Computed values

Compound, Symmetry, System, Theory, Remark, Result, experiment
magnesium sulfate, Cmcm, "substitutional nitrogen impurity at the oxygen site (N_O), 8g (0.23, 0.46, 0.25), in the defect's most favourable growth limit", r²SCAN with HSE06 band edges, further charges may be stable, E_form at the VBM (q = 0) 3.40 eV; E_form at the VBM (q = -1) 6.48 eV, -
KCdSb, P4/nmm, Cd on K's site, r²SCAN+rVV10 with HSE06 band edges, -, (+/0) CTL above the VBM 0.27 eV; donor ionization energy (+/0) 0.10 eV; acceptor ionization energy (0/−) 0.36 eV; (0/−) CTL below the CBM 0.02 eV, -
frankdicksonite (barium fluoride), -, -, DFT (r2SCAN), -, modulus of rigidity 25.6 GPa; modulus of elasticity 67.5 GPa; lateral contraction ratio ν 0.32; ρ_calc 4.90 g/cm3; bulk modulus B 61.1 GPa; Ranganathan–Ostoja-Starzewski anisotropy index 0.00, "shear modulus 25.1 GPa (frankdicksonite, 298 K), Young's modulus 65.8 GPa, Poisson's ratio 0.31 (cubic, 293 K, polycrystal average from single-crystal data), density 4.89 g/cm³ (printed as specific gravity), bulk modulus 57.8 GPa (frankdicksonite, single crystal, 298 K, adiabatic)"
MgRb2Cl2I2(100) surface, I4/mmm, 10.2 Å slab, DFT (PBEsol), -, conduction band minimum below the vacuum level 2.1 eV, -
InPO4·H2O, P-1, -, DFT (r2SCAN), without LO-TO splitting, top zone-centre optical mode 3390 cm^-1, -
iron trialuminide, P4_2/mnm, "substitutional carbon impurity at the aluminum site (C_Al), 4c site (0, 0.5, 0), most favorable growth conditions for this defect", r²SCAN with HSE06 band edges, -, defect formation enthalpy with the Fermi energy at midgap 3.08 eV, -
Pd5Cu2Ga, Pbam, -, DFT (r2SCAN), -, average volume per atom 14 A^3/atom, -
PuAcK2O6, P2_1/c, -, r²SCAN+U, -, average volume per atom 17 A^3/atom, -
Hf4Sc2LiNaS12, Cm, -, DFT (r2SCAN), -, modulus of rigidity 14 GPa; modulus of elasticity 37 GPa, -
PdTi6Sb2, P-62m, -, DFT (r2SCAN), -, CIELAB lightness L* 77; a* 2; CIELAB yellow-blue coordinate b* 3; C* 4, -
MgScON, P4/mmm, -, hybrid DFT (HSE06), -, high-frequency dielectric constant ε∞ 5.44; refractive index (RI) 2.33; optical birefringence 0.354; reflectance in the transparent region below the gap 0.160; αe 6.02 Å³ per formula unit, -
AgHfO5P, C2/c, -, DFT (r2SCAN), -, mh* (11° from a*) 7.6 m_e; hole effective mass at 11° from the c axis 8.7 m_e; hole mass along the b-axis 18 m_e, -
Ru3TaZr2, Cmmm, -, DFT (r2SCAN), -, interband ε2 at 0.5 eV 64; interband ε2 at 0.75 eV 37; interband ε2 at 1 eV 26; interband ε2 at 1.25 eV 23; interband ε2 at 1.5 eV 20; interband ε2 at 2 eV 22, -
MgLa2Pt2Al3, Cm, "(010) surface, 8.7 Å film", DFT (r2SCAN), -, electronic DOS in a window of about ±0.2 eV centered on the Fermi energy 0.574 states/eV per atom, -
Ca3Ba2Sb4, P2_1/c, -, r²SCAN and r²SCAN+rVV10, -, static k value 20, -
HfGeSe4, I4_1/a, -, hybrid DFT (HSE06), -, calculated energy band gap 0.0 eV, -
AuPd6Ti, P4/mmm, -, DFT (r2SCAN), -, CIELAB lightness L* 86; a* 1; CIELAB yellow-blue coordinate b* 1; C* 1, -
tristrontium tungstate, R-3, substitutional neodymium impurity at the strontium site (Nd_Sr), r²SCAN with HSE06 band edges, further charges may be stable, "N_unpaired (excluding 4f, q = +1) 0.00; N_unpaired (excluding 4f, q = 0) 1", -
C13H9BrF5N, Pc, -, hybrid DFT (HSE06), -, calculated Eg (direct) 4.87 eV; calculated Eg^SOC 4.77 eV, -
PaHf2Se6, C2/m, -, hybrid DFT (HSE06), -, calculated Eg (direct) 0.90 eV, -
Cd2SrP2, P-3m1, -, DFT (r2SCAN), -, electron band mass 0.18 m_e, -
Ca5P3H, P6_3/mcm, -, DFT (r2SCAN), -, ⟨ħω_LO⟩ 33 meV, -
Ti3As2, Pnma, -, DFT (r2SCAN), -, formation energy from the elements -1.0 eV atom⁻¹, -
Sn2P5O15, Pc, -, DFT (r2SCAN), -, second-order elastic constant C46 -0.5 GPa, -
Cs2HgO2, I4/mmm, -, r²SCAN+rVV10, -, energy separation between the two highest valence bands 0.00 eV, -
Ga4Au6Sr, P-6m2, -, hybrid DFT (HSE06), -, electronic DOS in a window of about ±0.4 eV centered on the Fermi energy 0.289 states/eV per atom, -
MgSi, P-1, -, DFT (r2SCAN), -, bare conduction-electron plasma energy Ep 3.62 eV; smallest eigenvalue of the unscreened plasma frequency tensor 2.76 eV; energy of the lowest plasmon mode 14.97 eV; solar absorptance of an opaque sample 47 %; T_vis of a 10 nm film 17 %; width of the hyperbolic region 0.00 eV, -
AcSrAsSe, R3m, -, r²SCAN + SOC, -, SOC-induced split-off energy of the valence band 0.32 eV; spin splitting of the valence band 0.00 meV; magnitude of the conduction-band spin splitting 4 meV; conduction-band spin-splitting coefficient α 0.26 eV Å, -
Ba2Cd2Sb3, C2/m, "(111) surface, ending in Ba over Cd, from the bulk band edges", r²SCAN+rVV10, -, conduction band minimum below the vacuum level 2.8 eV, -
SnCaF6(100) surface, Fm-3m, -, r²SCAN+rVV10, -, surface semilocal ionization energy 10.47 eV; surface electron affinity (semilocal DFT) 3.83 eV, -
AgCuCa4N2, Amm2, -, DFT (r2SCAN), -, real part of the relative permittivity at 633 nm 0.47; absorptive part ε2 of the complex permittivity for 633 nm light 11, -
Ti2Y2SiGe, Imma, -, MACE-MPA-0 (machine-learned potential), -, formation energy from the elements -0.7 eV atom⁻¹, -